Computed values

When Cu6GeNiS8 (F-43m, cubic) is calculated with r²SCAN, the shear modulus is 27.2 GPa, the elastic modulus is 74.0 GPa, the Poisson ratio is 0.36, the ρ is 4.57 g cm⁻³, the bulk modulus B is 86.5 GPa and the universal anisotropy index A^U is 0.77.
When zinc-blende BP is calculated with r2SCAN+U+rVV10, the shear modulus is 174 GPa and the elastic modulus is 390 GPa. Measurements on it find a shear modulus of 136 GPa and a Young's modulus of 324 GPa.